Computed values

When Mg5Ni6Ge (Immm) is calculated with r2SCAN, the formation energy per atom is -0.2 eV atom⁻¹.
When epsilon-InSe (P-6m2) (+1.2% biaxial strain in the (0001) plane) is calculated with r²SCAN+D3(BJ), the lowest ω_opt(Γ) (< 0 if imaginary) is 18.33 1/cm.
When ScRuPtIn (F-43m) is calculated with r2SCAN, the spectral reflectance R(λ) at 450 nm is 46 %, the spectral reflectance R(λ) at 550 nm is 43 %, the spectral reflectance R(λ) at 633 nm is 47 % and the spectral reflectance R(λ) at 650 nm is 48 %.
When C26H39Cl2N2O4Y (C2) is calculated with HSE06, the theoretical lowest direct bandgap is 4.05 eV and the theoretical band gap including spin-orbit coupling is 4.05 eV.
We ran LDA+U on FeP3O7 (C2221) (remark: not the ground state; doubtful) and found that its average DOS within approximately ±0.4 eV of the Fermi level is 0.242 states/eV per atom.
We ran r2SCAN on NaCaCuF6 (P-31c) and found that its net magnetic moment μ is 0.2 μB per atom.
We ran PBEsol on K2SnGeTe4 (Fmm2) and found that its theoretical Eg is 0.2 eV.
We ran r²SCAN with spin–orbit coupling on conduction electrons in K(HF)(H2PO4) (P2_1/c) and found that its Seebeck coefficient at 900 K and a carrier concentration of 1e+18 cm⁻³ is -555 μV/K, its Seebeck coefficient at 900 K and a carrier concentration of 1e+19 cm⁻³ is -358 μV/K and its Seebeck coefficient at 900 K and a carrier concentration of 1e+20 cm⁻³ is -173 μV/K.
When CsNaSn2I6 (R3) is calculated with r²SCAN+rVV10, the absolute value of eQV_zz/h at the sodium nucleus is 0.219 MHz and the max. NQR freq. (Na) is 0.109 MHz.
When C11H15ClN4O2 (P-1) is calculated with r²SCAN+rVV10, the effective mass of electrons along the crystallographic a axis is 2.7 m_0 and the electron effective mass me* (3° off the b-axis) is 28 m_0.
We ran r²SCAN+U on the (100) surface of GeVO4 (Cmmm) (ending in O over GeVO2, from the bulk band edges) and found that its valence band maximum below the vacuum level is 6.8 eV.
We ran r2SCAN on KMg2Cd2As3 (R-3m) and found that its net magnetic moment μ is 0.0 μB per atom.
We ran r2SCAN on GaAlP2 (C2/m) (remark: without LO-TO splitting) and found that its highest Γ-point phonon frequency is 469 1/cm.
We ran rev-vdW-DF2 on As2Cl4 (P-1) and found that its formation energy per atom is -0.7 eV atom⁻¹.
When Sc2Pt4InSi (Amm2) is calculated with r2SCAN, the Fermi-level DOS projected onto Sc 3d orbitals (per eV per Sc atom) is 0.31, the Fermi-level DOS projected onto Pt 5d orbitals (per eV per Pt atom) is 0.12, the Fermi-level DOS projected onto In 5s orbitals (per eV per In atom) is 0.033, the Fermi-level DOS projected onto In 5p orbitals (per eV per In atom) is 0.28 and the Fermi-level DOS projected onto Si 3p orbitals (per eV per Si atom) is 0.21.
We ran r2SCAN on Ta4CrMn (P4/mmm) and found that its elastic stiffness constant C11 is 391 GPa, its elastic stiffness constant C12 is 128 GPa, its elastic stiffness constant C13 is 152 GPa, its elastic stiffness constant C33 is 350 GPa, its elastic stiffness constant C44 is 65.2 GPa and its elastic stiffness constant C66 is 66.4 GPa.
We ran r2SCAN on Sc4GeSiC2 (P-6m2) (remark: metallic, and in good metals electrons carry most of the heat) and found that its Pugh's ductility index (B/G) is 1.40, its longitudinal speed of sound is 7.50 km/s, its transverse elastic wave velocity vt is 4.54 km/s, its average acoustic velocity is 5.02 km/s, its θD is 587 K and its amorphous limit of the lattice thermal conductivity is 1.4 W/m·K.
When VRh4Pt3 (I4/mmm) is calculated with r2SCAN, the spectral reflectance R(λ) at 450 nm is 74 %, the spectral reflectance R(λ) at 550 nm is 75 %, the spectral reflectance R(λ) at 633 nm is 77 % and the spectral reflectance R(λ) at 650 nm is 77 %.
When Ti2V (Cmmm) is calculated with r2SCAN, the G is 39.0 GPa, the E is 104 GPa, the Poisson's ratio is 0.34, the density is 4.90 g/cc, the bulk modulus is 106 GPa and the universal elastic anisotropy index is 0.44.
When MgCuAg14 (Amm2) is calculated with r2SCAN, the dNN(Cu–Ag) is 2.83 Å, the closest Ag–Ag contact distance is 2.85 Å and the dNN(Mg–Ag) is 2.85 Å.
When Sc12Ni6Si (Im-3) is calculated with r2SCAN, the formation energy per atom is -0.4 eV atom⁻¹.
We ran HSE06 on YInV2O8(100) (I-4m2) (3.5 Å thick layer) and found that its E_vac − E_CBM is 4.5 eV.
When LiSr4CeCd4As7 (P6_3/mmc) is calculated with r2SCAN, the bulk elastic modulus is 53 GPa.
When SrZn2TeO6 (R-3) is calculated with DD-r²SCANH, the theoretical Eg is 5.9 eV.
We ran r2SCAN on NdAu2Si2 (I4/mmm) and found that its Fermi-level DOS projected onto Nd 5d orbitals (per eV per Nd atom) is 0.39, its Fermi-level DOS projected onto Au 5d orbitals (per eV per Au atom) is 0.077 and its Fermi-level DOS projected onto Si 3p orbitals (per eV per Si atom) is 0.22.
When CsErSnI6 (P312) is calculated with r²SCAN+rVV10, the dNN(Er–I) is 3.00 Å, the dNN(Sn–I) is 3.16 Å and the dNN(Cs–I) is 3.75 Å.
We ran r²SCAN+rVV10 on NaTl2RuCl6 (Fm-3m) and found that its net magnetic moment μ is 0.1 μB per atom.
We ran r²SCAN with spin–orbit coupling on valence-band holes in TlScS2 (P6_3/mmc) (remark: The undoped crystal's own electrons and holes change the coefficient by 10 μV/K or more up to 10¹⁸ per cm³ at 900 K, and the second set's often at heavier doping and lower temperature too. Those values hang on the gap, and on giving electrons and holes the same relaxation time. r2SCAN usually makes a gap too narrow. HSE06 gives these bands a gap of 1.27 eV) and found that its Seebeck coefficient at 300 K and a carrier concentration of 1e+18 cm⁻³ is 394 μV/K, its Seebeck coefficient at 300 K and a carrier concentration of 1e+19 cm⁻³ is 204 μV/K and its Seebeck coefficient at 300 K and a carrier concentration of 1e+20 cm⁻³ is 63 μV/K.
We ran r2SCAN on Y2RhSbO7 (Imma) (for T = 600 K) and found that its cubic force at classical thermal amplitudes (% of harmonic) is 19, its % of heat-carrying phonon scattering from 4ph processes is 12 and its percentage of κ_lat carried by phonon coherences is 17.
We ran r2SCAN on TiMnGa2 (P4/mmm) and found that its real permittivity ε′ at 633 nm is 1.4 and its imaginary part of the relative permittivity at 633 nm is 17.
When Li2BaSnO4 (I-42m) is calculated with r2SCAN, the formation energy per atom is -2.3 eV atom⁻¹.
When K4AcPu3O12 (C2/m) is calculated with r²SCAN+U, the formation energy per atom is -2.7 eV atom⁻¹.